NaCu₂F₆ [C2/m] by r2SCAN meta-GGA => net magnetization 0.32 T
CaY₂F₈ [Fmm2], hole transport by r2SCAN+SOC (remark: The holes are so heavy that they may hop rather than move in bands, which the calculation assumes) => Seebeck coefficient α for a doping density of 1e+18/cm³ at 300 K 807 μV/K, Seebeck coefficient α for a doping density of 1e+19/cm³ at 300 K 608 μV/K, Seebeck coefficient α for a doping density of 1e+20/cm³ at 300 K 410 μV/K, Seebeck coefficient α for a doping density of 1e+21/cm³ at 300 K 210 μV/K
C₈H₆CdClN₃O₃S [P2₁] by r2SCAN+rVV10 and r2SCAN => Fröhlich electron-phonon coupling parameter for holes 5.04, hole-polaron binding energy Eb 172 meV, averaged LO-phonon energy ELO 31 meV
La2Pt4InGe3 [P-4m2] by r2SCAN meta-GGA => free-carrier plasma frequency 4.20 eV, Fermi velocity vF (rms) 5.12 ×10⁵ m/s, ρ0λ product 15.3 ×10⁻¹⁶ Ω m², lowest Drude plasma frequency 2.61 eV, ωp,max 4.80 eV, product of resistivity and electron mean free path along the most favourable axis 11.7 ×10⁻¹⁶ Ω m²
ZrTiZn₂Cu₂In₂ [P-4m2] by AM05 => volume 16.1 Å3/atom
Y₅SbP₄ [R-3m] by HSE06 hybrid DFT => computed energy band gap 0.00 eV
tetragonal barium tungsten oxide, hydrogen in an interstitial position (Hᵢ) by DD-RSH-CAM (remark: further charges may be stable) => (1+/1−) defect level above the top of the valence band 5.61 eV, (1+/1−) defect level below the bottom of the conduction band 2.66 eV
Tl₃TaSe₂S₂ [Fmm2] by r2SCAN+rVV10 => density 7.17 g cm⁻³, ΔE vs. competing phases -1 meV atom⁻¹, crystal binding energy relative to isolated atoms 4.08 eV atom⁻¹
L12 FeNi₃ [Pm-3m] by r2SCAN meta-GGA => largest site-resolved magnetic moment 3.19 Bohr magnetons, net magnetization 1.43 T, magnitude of the spin polarisation of the Fermi-level density of states 58 %, energy by which FM order is favored over the best competing order 111 meV per magnetic atom [lab value: ordered moment 2.97 μB (Cu3Au type (L1_2), for Fe, 298 K, neutron diffraction and magnetization), saturation magnetisation 1.265 T (300 K)]
C₁₁H₁₈Cl₃N₃O₃ [Pc] by r2SCAN+rVV10 => energy above the hull (EAH) 241 meV atom⁻¹, crystal binding energy relative to isolated atoms 4.39 eV atom⁻¹, density 1.57 g cm⁻³
BaZrN₂ [P4/nmm], lanthanum on the barium site (LaBa), in the growth that favours it most by r2SCAN with HSE06 band edges (remark: further charges may be stable) => formation energy E_f of the defect with charge +1 for a Fermi level at the top of the valence band -1.77 eV
Y₂Zn₃Sn [Fmmm] by r2SCAN meta-GGA => Y-4d N(EF) per eV per Y atom 1.17, Zn-3d N(EF) per eV per Zn atom 0.013, Sn-5s N(EF) per eV per Sn atom 0.008, Sn-5p N(EF) per eV per Sn atom 0.13
Ca₄PuS₅ [I4/mmm] by r2SCAN meta-GGA => heat of formation -2.38 eV atom⁻¹
KNaAgP [P2₁/m] by r2SCAN+rVV10 => Na quadrupolar coupling constant CQ (absolute value) 1.47 MHz, highest NQR transition frequency for Na 0.848 MHz, electric field gradient Vzz at Ag -22.6 ×10²¹ V/m², asymmetry parameter of the electric field gradient at Ag 0.33, electric field gradient Vzz at P -2.45 ×10²¹ V/m², asymmetry parameter of the electric field gradient at P 0.50
Ba₂MgFeO₆ [Fm-3m] by r2SCAN+U => CIELAB lightness L* 64, CIE a* -9, CIELAB b* 4, chroma (C*ab) 10
RuOF [P4₁2₁2] by r2SCAN meta-GGA => reflectivity (450 nm) 34 %, reflectivity (550 nm) 32 %, reflectivity (633 nm) 29 %, reflectivity (650 nm) 31 %